Computed values

* NiRb2F5 in P4/mmm: GGA-PBEsol frontier d-electron bandwidth W 2.26 eV, largest transfer integral within the frontier d-band manifold 0.462 eV, variation in orbital energy among the frontier d orbitals 1.81 eV
* RuYCa2O6 in Cmc21, bands: r2scan: r²SCAN frontier d-electron bandwidth W 1.05 eV, largest transfer integral within the frontier d-band manifold 0.150 eV, variation in orbital energy among the frontier d orbitals 0.55 eV